crystal	space group	theory	formation energy per atom [eV atom⁻¹]
Fr2AgScCl6	Fm-3m	r²SCAN+rVV10	-2.15
rhombohedral B3AsO6	R3	r2SCAN	-2.21